DFT results

orthorhombic AgZn$_{2}$AlSe$_{2}$S$_{2}$ (Fmm2, orthorhombic)
functional: PET-MAD-S 1.6 (machine-learned potential)
ΔH$_{f}$: -0.9 eV/atom

BaB2SnO6 (R-3)
functional: r²SCAN+SOC
computed E$_{g}$ (direct): 4.833 eV

orthorhombic AgBiOF$_{2}$ (Cmcm, orthorhombic), at 300 K
functional: r²SCAN
median free path of the heat carriers: 5.5 nm
median group velocity of heat-carrying phonons: 1.7 km/s
median phonon scattering time for heat-carrying modes: 4.1 ps

Al3B2P3As2 (R3m), -1.5% biaxial strain in the (0001) plane
functional: HSEsol
computed E$_{g}$ (direct): 1.415 eV
strain energy per atom: 5.424 meV per atom
mean in-plane normal stress in the tension-positive convention: -3.401 GPa